* film of Al (110) on Sc<sub>2</sub>Se<sub>3</sub> (001): r²SCAN+rVV10 shortest distance across 2.74 Å, interface dipole -0.488 eV
* LiGaSi2O6 (space group C2/c), holes: r²SCAN + spin-orbit coupling Seebeck coefficient at 600 K (doping 1e+18 per cm³) 798 μV/K, Seebeck coefficient at 600 K (doping 1e+19 per cm³) 600 μV/K, Seebeck coefficient at 600 K (doping 1e+20 per cm³) 402 μV/K, Seebeck coefficient at 600 K (doping 1e+21 per cm³) 206 μV/K
* La2Rh2Ga (space group C2/c): r2SCAN shear modulus 18.4 GPa, Young's modulus 51.7 GPa, Poisson ratio 0.40, density 8.34 g/cm³, hydrostatic bulk modulus 89.7 GPa, universal anisotropy index 2.0
* HfSi (space group Cmcm, orthorhombic): r2SCAN nearest neighbours (Si–Si) 2.42 Å, nearest neighbours (Hf–Si) 2.70 Å
* NaAuThSe<sub>3</sub> (space group Cmcm, orthorhombic): HSE06 theoretical band gap 2.1 eV
* Ru<sub>5</sub>Si (space group P2/m, monoclinic): LDA theoretical band gap 0.0 eV
* ordered Sn<sub>0.5</sub>Ge<sub>0.5</sub>O<sub>2</sub> (space group I4<sub>1</sub>md, tetragonal), native O interstitial, at the allowed chemical potentials that minimize its formation energy: r²SCAN with HSE06 band edges (remark: further charges may be stable) formation energy with Fermi level at valence band top (charge 0) 3.65 eV, formation energy with Fermi level at valence band top (charge -1) 7.09 eV, formation energy with Fermi level at valence band top (charge -2) 10.43 eV
* amorphous In<sub>0.7</sub>Si<sub>0.3</sub>O<sub>1.65</sub>: r²SCAN+rVV10 (remark: a learned potential made the glass; this method failed its lab check; its conductivities tend to be low) Allen-Feldman thermal conductivity (100 K) 0.384 W/(m K), Allen-Feldman thermal conductivity (150 K) 0.489 W/(m K), Allen-Feldman thermal conductivity (200 K) 0.558 W/(m K), Allen-Feldman thermal conductivity (250 K) 0.605 W/(m K), Allen-Feldman thermal conductivity (400 K) 0.681 W/(m K), Allen-Feldman thermal conductivity (500 K) 0.705 W/(m K)
* CaPdAgZn (space group R3m): r2SCAN plasma frequency 6.29 eV, rms Fermi velocity 9.31 ×10⁵ m/s, resistivity times mean free path 12.0 ×10⁻¹⁶ Ω m², lowest plasma frequency 4.89 eV, highest plasma frequency 6.89 eV, resistivity times mean free path along best axis 10.2 ×10⁻¹⁶ Ω m²
* amorphous Ge<sub>0.55</sub>Zr<sub>0.28</sub>Si<sub>0.17</sub>O<sub>2</sub>: r2SCAN (remark: a learned potential made the glass) static dielectric constant 9.577
* K<sub>2</sub>HoYSe<sub>4</sub> (space group P2/m, monoclinic): HSE06 (remark: 4f levels left out) theoretical least direct gap 2.74 eV
* PbReO4Cl (space group C2/m): r²SCAN+rVV10 shifted to the HSE06 gap onset of direct absorption at 1 per μm 4.11 eV, theoretical onset above band gap 0.08 eV, onset of direct absorption at 10 per μm 4.28 eV, direct absorption at 589 nm 0.00 per μm, efficiency of an ideal solar cell 0.5 μm thick by direct absorption 0.0 %